Computed values

Task: estimate the r2SCAN result for ReNiSr₂O₆ (space group I4/m).
Answer: energy above the hull (EAH) 8 meV/atom, crystal binding energy relative to isolated atoms 5.61 eV atom⁻¹, N(E_F) 0.22 per eV per atom, bare Sommerfeld coefficient 5.2 mJ/(mol K²), theoretical density 7.08 g/cm^3 and ΔE_f with SOC -2.327 eV atom⁻¹

Q: What does r2SCAN give for AgCaSb (space group P-62m)?
A: The energy above the hull (EAH) is 0.0 meV/atom, the crystal binding energy relative to isolated atoms is 3.31 eV atom⁻¹, the N(E_F) is 0.003 per eV per atom, the bare Sommerfeld coefficient is 0.021 mJ/(mol K²), the theoretical density is 6.02 g/cm^3 and the ΔE_f with SOC is -0.807 eV atom⁻¹.

Task: estimate the r2SCAN result for ZnNi₂Si (space group P4/mmm).
Answer: energy above the hull (EAH) 34 meV/atom, crystal binding energy relative to isolated atoms 4.26 eV atom⁻¹, N(E_F) 0.36 per eV per atom, bare Sommerfeld coefficient 3.36 mJ/(mol K²) and theoretical density 7.77 g/cm^3

Task: estimate the r2SCAN+rVV10 result for LaAcTh2As4 (space group P2/m).
Answer: energy above the hull (EAH) 2 meV/atom, crystal binding energy relative to isolated atoms 5.84 eV atom⁻¹, N(E_F) 0.40 per eV per atom, bare Sommerfeld coefficient 7.60 mJ/(mol K²), theoretical density 8.14 g/cm^3 and ΔE_f with SOC -1.716 eV atom⁻¹

Q: What does r2SCAN give for GaRhCoTa (space group F-43m)?
A: The energy above the hull (EAH) is 38 meV/atom, the crystal binding energy relative to isolated atoms is 5.75 eV atom⁻¹, the N(E_F) is 0.14 per eV per atom, the bare Sommerfeld coefficient is 1.36 mJ/(mol K²), the theoretical density is 12.14 g/cm^3 and the ΔE_f with SOC is -0.505 eV atom⁻¹.

Task: estimate the r2SCAN+rVV10 result for ScYLa₂O (space group P4/mmm).
Answer: energy above the hull (EAH) 41 meV/atom, crystal binding energy relative to isolated atoms 5.24 eV atom⁻¹, N(E_F) 0.81 per eV per atom, bare Sommerfeld coefficient 9.50 mJ/(mol K²) and theoretical density 5.59 g/cm^3

Q: What does r2SCAN give for V4Ru3Ir (space group Pmmm)?
A: The energy above the hull (EAH) is 76 meV/atom, the crystal binding energy relative to isolated atoms is 5.92 eV atom⁻¹, the N(E_F) is 1.08 per eV per atom, the bare Sommerfeld coefficient is 20.40 mJ/(mol K²), the theoretical density is 10.66 g/cm^3 and the ΔE_f with SOC is -0.328 eV atom⁻¹.

Task: estimate the r2SCAN result for Au₄MgSc₂Sr (space group R-3m).
Answer: energy above the hull (EAH) 70 meV/atom, crystal binding energy relative to isolated atoms 3.90 eV atom⁻¹, N(E_F) 0.60 per eV per atom, bare Sommerfeld coefficient 11.36 mJ/(mol K²), theoretical density 9.39 g/cm^3 and ΔE_f with SOC -0.771 eV atom⁻¹

Task: estimate the r2SCAN+rVV10 result for Bi₄PdRh₃Ba₂ (space group P-4m2).
Answer: energy above the hull (EAH) 21 meV/atom, crystal binding energy relative to isolated atoms 4.22 eV atom⁻¹, N(E_F) 0.63 per eV per atom, bare Sommerfeld coefficient 14.9 mJ/(mol K²), theoretical density 10.14 g/cm^3 and ΔE_f with SOC -0.517 eV atom⁻¹

Task: estimate the r2SCAN result for AlNb₃B₈ (space group P6/mmm).
Answer: energy above the hull (EAH) 43 meV/atom, crystal binding energy relative to isolated atoms 6.61 eV atom⁻¹, N(E_F) 0.27 per eV per atom, bare Sommerfeld coefficient 7.6 mJ/(mol K²) and theoretical density 5.97 g/cm^3

Q: What does r2SCAN give for InIrMg₂ (space group I-4m2)?
A: The energy above the hull (EAH) is 63 meV/atom, the crystal binding energy relative to isolated atoms is 3.55 eV atom⁻¹, the N(E_F) is 0.34 per eV per atom, the bare Sommerfeld coefficient is 3.16 mJ/(mol K²), the theoretical density is 8.51 g/cm^3 and the ΔE_f with SOC is -0.306 eV atom⁻¹.

Q: What does r2SCAN give for AuSc₂Si (space group Amm2)?
A: The energy above the hull (EAH) is 28 meV/atom, the crystal binding energy relative to isolated atoms is 4.87 eV atom⁻¹, the N(E_F) is 0.32 per eV per atom, the bare Sommerfeld coefficient is 3.00 mJ/(mol K²), the theoretical density is 6.68 g/cm^3 and the ΔE_f with SOC is -0.864 eV atom⁻¹.